Simulation summary

Task: estimate the r2SCAN+U and HSE06 result for monoclinic MnP2O6 [#15].
Answer: optical permittivity ε_opt 2.64, lattice contribution to the permittivity ε_latt 3.71, RI 1.63, double refraction 0.019, normal-incidence reflectance below the band gap 0.057 and electronic part of the polarisability (αel) 9.22 Å³ per formula unit
In the lab, MnP2O6 (amorphous) shows a refractive index of 1.577 (at 546.06 nm, melt-quenched glass).

Task: estimate the HSE06, on the structure from r2SCAN+U+rVV10 result for CuSeO4 [P-1].
Answer: optical permittivity ε_opt 3.46

Task: estimate the HSE06 result for trigonal SrZn2F6 [#162].
Answer: optical permittivity ε_opt 2.11, RI 1.45, double refraction 0.020, normal-incidence reflectance below the band gap 0.034 and electronic part of the polarisability (αel) 8.18 Å³ per formula unit

Task: estimate the HSE06 result for tetragonal Cu3NbO4 [#121].
Answer: optical permittivity ε_opt 5.45, RI 2.34, double refraction 0.018, normal-incidence reflectance below the band gap 0.160 and electronic part of the polarisability (αel) 14.1 Å³ per formula unit

Q: What does HSE06 give for monoclinic AgAuS4 [#13]?
A: The optical permittivity ε_opt is 9.60, the RI is 3.10, the double refraction is 1.059, the normal-incidence reflectance below the band gap is 0.262 and the electronic part of the polarisability (αel) is 22.2 Å³ per formula unit.

Task: estimate the HSE06 result for tetragonal YNbO4 [#88].
Answer: optical permittivity ε_opt 4.16, RI 2.04, double refraction 0.056, normal-incidence reflectance below the band gap 0.117 and electronic part of the polarisability (αel) 9.08 Å³ per formula unit

Q: What does HSE06 give for orthorhombic EuZrS3 [#62]?
A: The optical permittivity ε_opt is 8.58, the RI is 2.93, the double refraction is 0.138, the normal-incidence reflectance below the band gap is 0.241 and the electronic part of the polarisability (αel) is 19.6 Å³ per formula unit.

Task: estimate the r2SCAN+U and HSE06 result for GaVO3 [P21/m].
Answer: optical permittivity ε_opt 3.91, lattice contribution to the permittivity ε_latt 6.02, RI 1.98, double refraction 0.155, normal-incidence reflectance below the band gap 0.108 and electronic part of the polarisability (αel) 6.68 Å³ per formula unit